Calculated properties

Q: What does mTASK give for BaSrCrTaO6 in F-43m (at 6 GPa) (remark: not the ground state)?
A: The largest spin moment on one atom is 3.002 μB.